Simulation summary

fcc platinum (111) on top of orthorhombic lead bromide (001) by r2SCAN+rVV10 → shortest distance across 2.57 Å, interface dipole 0.983 eV
GeSeS (space group Pmm2) by r2SCAN+SOC (remark: The undoped crystal's own electrons and holes change the coefficient by 10 μV/K or more up to 10¹⁸ per cm³ at 300 K, up to 10¹⁹ at 600 K and up to 10²⁰ at 900 K, and the second set's often at heavier doping and lower temperature too. Those values, of which some even have their sign reversed, hang on the gap, and on giving electrons and holes the same relaxation time. r2SCAN usually makes a gap too narrow. HSE06 gives these bands a gap of 0.92 eV) → undoped conductivity over relaxation time (300 K) 0.0070 ×10¹⁸ per Ω m s, undoped conductivity over relaxation time (600 K) 0.37 ×10¹⁸ per Ω m s, undoped conductivity over relaxation time (900 K) 1.8 ×10¹⁸ per Ω m s
Y2AgAu2 (space group P4/mbm) by r²SCAN → plasma frequency 4.24 eV, rms Fermi velocity 4.88 ×10⁵ m/s, resistivity times mean free path 14.9 ×10⁻¹⁶ Ω m², lowest plasma frequency 4.23 eV, highest plasma frequency 4.25 eV, resistivity times mean free path along best axis 14.7 ×10⁻¹⁶ Ω m²
Ti4CoSb2 (space group I4/mcm) by r2SCAN+rVV10 → formation energy -0.51 eV per atom
xenotime-type scandium phosphate, substitutional chlorine impurity at the oxygen site, in the growth that favours it most by r2SCAN with HSE06 band edges → formation energy with Fermi level at valence band top (charge +1) -0.47 eV, formation energy with Fermi level at valence band top (charge 0) 4.49 eV, formation energy with Fermi level at valence band top (charge -1) 8.33 eV
Ca2LaNbO6 (space group P21/c), +0.5% uniaxial strain along [001] by r²SCAN → lattice constant a 5.656 Å, lattice constant b 5.989 Å, lattice constant c 10.01 Å, density 4.839 g/cm³, mean distance to the nearest neighbour 2.099 Å, shortest distance from Nb to its first shell of neighbours 1.980 Å
CuZn2InS4(120) surface (space group Pmn21) by r²SCAN → surface energy 0.51 J/m²
TiZr2N (space group Immm), on the lattice of HfZr2N by HSE → lowest optical phonon at the zone centre (negative if imaginary) 151.3 cm⁻¹
Ca4Mg3Ag (space group P4/mmm) by r²SCAN → plasma frequency 5.13 eV, rms Fermi velocity 6.13 ×10⁵ m/s, resistivity times mean free path 12.6 ×10⁻¹⁶ Ω m², lowest plasma frequency 4.89 eV, highest plasma frequency 5.25 eV, resistivity times mean free path along best axis 12.1 ×10⁻¹⁶ Ω m²
CuGaTeS (space group Cc) by Boltzmann equation in r2SCAN → share of the lattice thermal conductivity that is tunnelling between modes at 300 K by the Boltzmann equation in r2SCAN 0.96 %, ratio of the lattice thermal conductivity in r2SCAN at 300 K in the best direction to that in the worst 1.27, lattice thermal conductivity in r2SCAN at 300 K in the worst direction 7.06 W/(m K), mean width of the phonons, as a share of their frequency, in r2SCAN at 300 K 1.9 %, mean lattice thermal conductivity at 300 K by the Boltzmann equation in r2SCAN 8.02 W/(m K)
θ-Al2Cu by GGA-PBEsol → density of states within about 0.4 eV of the Fermi level 0.343 states/eV per atom, Drude plasma energy (mean over directions) 8.751 eV, Drude plasma energy (in the basal plane) 8.584 eV, Drude plasma energy (along c) 9.077 eV, resistivity times mean free path, ρλ (mean over directions) 7.526 10⁻¹⁶ Ω m², resistivity times mean free path, ρλ (in the basal plane) 7.999 10⁻¹⁶ Ω m²
YSc2Ga9 (space group P4/mmm) by r²SCAN (remark: metallic, and in good metals electrons carry most of the heat) → bulk over shear modulus 1.91, longitudinal sound speed 4.60 km/s, transverse sound speed 2.56 km/s, mean sound speed 2.85 km/s, Debye temperature 326 K, minimum lattice thermal conductivity 0.80 W/(m K)
AsTe (space group I4/mmm) by HSE → theoretical band gap with spin-orbit coupling 0.00 eV
ordered CaIn0.5Ga1.5Al2 (space group P-4m2) by r²SCAN → field gradient Vzz (Ca) 0.82 ×10²¹ V/m², field gradient's asymmetry (Ca) 0.10, quadrupole coupling size (Ca) 0.807 MHz, highest NQR line (Ca) 0.173 MHz, field gradient Vzz (In) -9.60 ×10²¹ V/m², field gradient's asymmetry (In) 0.00
orthorhombic copper germanium selenide, dilute Cr impurity by r²SCAN (remark: it replaces Ge; with a chemical potential of 0.0 eV for the replaced atom) → heat of solution from its element -0.64 eV
RuCuAl (space group Cmmm) by r²SCAN → field gradient Vzz (Ru) -2.49 ×10²¹ V/m², field gradient's asymmetry (Ru) 0.49, quadrupole coupling size (Ru) 27.7 MHz, highest NQR line (Ru) 7.98 MHz, field gradient Vzz (Al) -1.41 ×10²¹ V/m², field gradient's asymmetry (Al) 0.95
CoPtB (space group Fdd2) by r²SCAN → magnetisation 0.27 T, spin polarisation at Fermi level -39 %
MoPt (space group Pmma) by EAM (force field) (remark: without LO-TO splitting) → highest zone-center phonon 175 cm⁻¹
La7YSe12 (space group C2) by r²SCAN → electron effective mass 0.63 electron masses
amorphous Ge34Te40Se26 by r2SCAN+rVV10 (remark: a learned potential made the glass) → electronic dielectric constant 12.3, static dielectric constant 19.2
Ca4SbPO (space group I4mm), CB electrons by r2SCAN+SOC → Seebeck coefficient at 900 K (doping 1e+18 per cm³) -521 μV/K, Seebeck coefficient at 900 K (doping 1e+19 per cm³) -326 μV/K, Seebeck coefficient at 900 K (doping 1e+20 per cm³) -154 μV/K, Seebeck coefficient at 900 K (doping 1e+21 per cm³) -74 μV/K
amorphous titanium bismuth germanium oxide (Ti0.5Bi0.45Ge0.05O1.775) by r2SCAN+rVV10 (remark: a learned potential made the glass; this method failed its lab check; its conductivities tend to be low) → Allen-Feldman thermal conductivity (100 K) 0.345 W/(m K), Allen-Feldman thermal conductivity (150 K) 0.490 W/(m K), Allen-Feldman thermal conductivity (200 K) 0.600 W/(m K), Allen-Feldman thermal conductivity (250 K) 0.678 W/(m K), Allen-Feldman thermal conductivity (400 K) 0.806 W/(m K), Allen-Feldman thermal conductivity (500 K) 0.845 W/(m K)
ordered Hg0.5Zn0.5S0.5Se0.5 (space group R3m) by Stillinger-Weber (force field) → volume 23.8 Å³ per atom
Na2ZnSn2S6 (space group Fdd2) by r2SCAN+rVV10 and r2SCAN → electron Frohlich coupling 1.26, electron polaron binding 36 meV, electron polaron mass 0.38 m_e, hole Frohlich coupling 3.58, hole polaron binding 105 meV, mean longitudinal polar phonon 28 meV